Calculated properties

Formula  Symmetry  Functional  Result
K<sub>2</sub>BiPaO<sub>6</sub>  P4/mmm, #123  r2SCAN meta-GGA  cell volume V (10 atoms) 155.3 Å³
Zr4C3  C2/m  r2SCAN meta-GGA  conventional cell volume (14 atoms) 208.6 Å³; volume per atom 14.90 Å³
ordered In<sub>0.5</sub>Ga<sub>0.25</sub>Al<sub>0.25</sub>O  P-6m2, #187  MACE-MPA-0 (machine-learned potential)  volume of the unit cell (16 atoms) 207.5 Å³
BaNi<sub>2</sub>Al<sub>9</sub>  P6/mmm, #191  r2SCAN meta-GGA  cell volume V 214.1 Å³; number of formula units Z 1; volume per atom 17.84 Å³
ZrNbMo<sub>2</sub>S<sub>8</sub>  P-6m2, #187  HSE06+D3(BJ)  unit-cell volume 215.9 Å³; number of formula units Z 1; volume per atom 17.99 Å³
NiGaSn  F-43m, #216  r2SCAN meta-GGA  cell volume (Z = 4) 206.4 Å³
LiAgCuTaTe<sub>4</sub>  P222, #16  DFT-LDA  cell volume V 224.9 Å³; number of formula units Z 1
Zn2GeSe4  I-42d  HSE06 hybrid DFT  cell volume 674.3 Å³; number of formula units Z 4